Computed values

Q: What does G₀W₀@r²SCAN give for K₅Bi₂Sb₂ (space group C2/m)?
A: The τe at 2 eV (G₀W₀) is 3.14 fs, the G0W0 electron inelastic scattering length at 2 eV is 0.9 nm, the G0W0 electron inelastic scattering length at 5 eV is 0.6 nm, the τh at 2 eV (G₀W₀) is 1.2 fs and the inelastic mean free path (IMFP) of 2 eV holes from G₀W₀ is 0.3 nm.

Task: estimate the r2SCAN result for B19 AuCd (space group Pmma).
Answer: dip position in the reflection spectrum 690 nm and minimum reflectance of the dip 78 %

Q: What does BEEF-vdW give for bcc chromium?
A: The K0 is 156 GPa.
In experiments on Cr (Im-3m), the bulk modulus is 160.1 GPa (293 K).

Task: estimate the r²SCAN with HSE06 band edges result for an interstitial hydrogen atom in wurtzite-stannite Cu₂HgSiS₄ (in the growth limit that most favours this defect).
Answer: energy of formation for net charge +1 with the electron chemical potential at the VBM 0.74 eV, energy of formation for net charge 0 with the electron chemical potential at the VBM 2.21 eV and energy of formation for net charge -1 with the electron chemical potential at the VBM 3.15 eV

Task: estimate the r2SCAN result for Fe5Ni6Ge (space group Immm).
Answer: rigidity modulus 79 GPa and Young's modulus (Y) 208 GPa

Task: estimate the r2SCAN result for Na₇Ga₂P₅ (space group P2₁/m).
Answer: electron effective mass along b 0.21 m₀, electron effective mass along [101̄] 0.87 m₀ and effective mass of electrons at an angle of 3° to [101] 2.4 m₀

Q: What does r2SCAN give for Zr₄Rh₃Ir (space group I4/mmm)?
A: The plasma energy is 5.75 eV, the RMS Fermi velocity is 5.25 ×10⁵ m/s, the ρ·λ is 8.12 ×10⁻¹⁶ Ω m², the lowest plasma frequency ωp is 5.72 eV, the largest principal value of ωp is 5.80 eV and the electrical resistivity times electron mean free path (ρ·λ) for transport along the best axis is 8.04 ×10⁻¹⁶ Ω m².

Q: What does r2SCAN give for K₂Th(AsO₄)₂ (space group P2₁/c)?
A: The 44 component of the elastic stiffness tensor in Voigt notation is 23.2 GPa, the 55 component of the elastic stiffness tensor in Voigt notation is 23.4 GPa, the 66 component of the elastic stiffness tensor in Voigt notation is 41.8 GPa, the 15 component of the elastic stiffness tensor in Voigt notation is 8.0 GPa, the 25 component of the elastic stiffness tensor in Voigt notation is 3.0 GPa and the 35 component of the elastic stiffness tensor in Voigt notation is 0.1 GPa.